- LaPdGe [I41md]: DFT-r2SCAN electrons per atom (filled shells, La 5d) 1.9, band centre from the Fermi level (filled shells, La 5d) -2.25 eV, electrons per atom (filled shells, La 4f) 0.2, band centre from the Fermi level (filled shells, La 4f) -1.60 eV, electrons per atom (filled shells, Pd 4d) 9.2, band centre from the Fermi level (filled shells, Pd 4d) -3.39 eV
- Hg2WO4 [C2/c]: r²SCANh, of the electrons alone, at long wavelengths birefringence 0.463, refractive index 2.300
- Mg3In4Al [I4/mmm]: DFT-r2SCAN interband ε2 (3 eV) 5.6, interband ε2 (5 eV) 1.0
- Ta₃Fe₇NiPt [No. 156]: DFT-r2SCAN states at the Fermi level 1.03 per eV per atom
- Mo₂RuIr₅Al₄ [No. 139]: optPBE-vdW (remark: doubtful) energy of mixing from MoIr3Al2 and MoRu3Al2 in the P4/mmm structure -16.08 meV/atom
- Mg₃Ag₂ [No. 139]: DFT-r2SCAN states at the Fermi level 0.26 per eV per atom
- MnFeOTe [No. 11]: DFT-r2SCAN plasma frequency 1.61 eV, rms Fermi velocity 2.62 ×10⁵ m/s, resistivity times mean free path 67.6 ×10⁻¹⁶ Ω m², lowest plasma frequency 0.49 eV, highest plasma frequency 2.56 eV, resistivity times mean free path along best axis 32.7 ×10⁻¹⁶ Ω m²
- NaAl(SO₄)₂ (anhydrous sodium alum) [No. 12]: DFT-r2SCAN energy above hull 0.0 meV/atom, cohesive energy 4.79 eV/atom, density 2.89 g/cm³ [expt.: density = 2.85 g/cm³ (monoclinic)]
- Mg₂Ni₂AgZn₅ [No. 127]: DFT-r2SCAN resistivity times mean free path along worst axis 13.0 ×10⁻¹⁶ Ω m²
- Ag₂Bi₂S₃Cl₂ [No. 2]: DFT-r2SCAN formation energy -0.58 eV/atom
- BiInSb2S6 [Imm2]: DFT-r2SCAN lowest optical phonon at the zone centre (negative if imaginary) -66.88 cm⁻¹
- Nb₂Pb [No. 139]: DFT-HSE06 theoretical band gap 0.00 eV
- C₅H₅CoN₅O₃(100) surface [No. 2], outermost layer a half layer of H, subsurface a half layer of N, C, H, C, a half layer of C, H, C, N, O, C, a half layer of N, a half layer of H and N: r²SCAN+rVV10 moment within spheres of topmost atoms (Co) 2.54 μB
- TaPd₅Pt₂ [No. 55]: DFT-r2SCAN field gradient Vzz (Ta) 10.4 ×10²¹ V/m², quadrupole coupling size (Ta) 794 MHz, highest NQR line (Ta) 169 MHz
- TiCr₅Ga₂ [No. 115]: DFT-r2SCAN density of states within about 0.2 eV of the Fermi level 0.680 states/eV per atom
- ZnNiFe₄O₈ [No. 160]: DFT-HSE06 electronic permittivity 5.02, refractive index 2.24, birefringence 0.067, reflectance below the gap 0.146, electronic polarisability 20.3 Å³ per formula unit